First-principles data

ordered Hf0.25Zr0.25Ti0.5O2 in Imm2, #44 by MACE-MPA-0 (machine-learned potential) => conventional cell volume (24 atoms) 284.0 Å³, volume per atom 11.83 Å³
CaO6RuZn3 in R-3c, #167 by GGA-PBEsol => conventional cell volume (hexagonal axes) 797.9 Å³, number of formula units Z 6
CdFeO4V in Pnma, #62 by PBE+U => conventional cell volume 310.0 Å³, number of formula units Z 4
Pb3Se4Sr in Cmmm, #65 by r²SCAN => conventional cell volume (16 atoms) 478.7 Å³
P2Sr2Ta in Pnma, #62 by r²SCAN+rVV10 => conventional cell volume 1549 Å³, number of formula units Z 12, volume per atom 25.82 Å³
Co2Fe2O11Sr5 in Cm, #8 by r²SCAN+U => conventional cell volume (40 atoms) 533.6 Å³
HfV5 in P-3m1, #164 by GGA-PBEsol => conventional cell volume 85.90 Å³, number of atoms in the cell 6
AlSb in P63/mmc by PET-OMAD-S (machine-learned potential) => conventional cell volume 92.27 Å³, number of atoms in the cell 4
CsKSb in Pnma, #62 by r²SCAN+rVV10 => conventional cell volume 1006 Å³, number of atoms in the cell 24, volume per atom 41.90 Å³
ordered Ga0.75Al0.25N in P3m1, #156 by PBEsol+D3 => conventional cell volume 91.09 Å³, number of atoms in the cell 8
ZB indium monophosphide by r²SCAN+D3(BJ) => conventional cell volume 203.0 Å³, number of formula units Z 4, volume per atom 25.37 Å³
Si8C7Ge in P3m1 by rev-vdW-DF2 => conventional cell volume (Z = 1) 190.8 Å³, volume per atom 11.92 Å³
CaF5La in I4_1md, #109 by r²SCAN => conventional cell volume (Z = 4) 362.9 Å³, volume per atom 12.96 Å³
HgIr3La2 in R-3m, #166 by r²SCAN => conventional cell volume (hexagonal axes) 363.3 Å³, number of atoms in the cell 18
Ca2Na3NbO6 in Fddd, #70 by GGA-PBEsol => conventional cell volume 1209 Å³, number of formula units Z 8, volume per atom 12.59 Å³
hcp elemental cadmium in P6_3/mmc, #194 by r²SCAN => conventional cell volume 44.30 Å³, number of atoms in the cell 2
BaCuPSe4 in I-4 by HSE => conventional cell volume (14 atoms) 426.9 Å³, volume per atom 30.49 Å³
Ta3Nb4Rh6 in R-3m by PET-OMat-S (machine-learned potential) => conventional cell volume (hexagonal axes) 639.5 Å³, number of atoms in the cell 39, volume per atom 16.40 Å³
Li3Ni2O6Ru in C2/m, #12 by r²SCAN+U => conventional cell volume 216.7 Å³, number of formula units Z 2, volume per atom 9.030 Å³
C4Cr3NbTa4 in Pm, #6 by MACE-MPA-0 (machine-learned potential) => conventional cell volume 149.5 Å³, number of atoms in the cell 12
Cu2Zr in Cmcm, #63 by MACE-MPA-0 (machine-learned potential) => conventional cell volume 189.8 Å³, number of formula units Z 4
BaGaGeH in P3m1, #156 by PET-OMat-S (machine-learned potential) => conventional cell volume 87.03 Å³, number of atoms in the cell 4, volume per atom 21.76 Å³
ordered Cr2Se0.5S2.5 in Iba2, #45 by r²SCAN+rVV10 => conventional cell volume (80 atoms) 1429 Å³, volume per atom 17.86 Å³
K2InBiI6 in R3 by PET-OMat-S (machine-learned potential) => conventional cell volume (hexagonal axes, Z = 3) 1472 Å³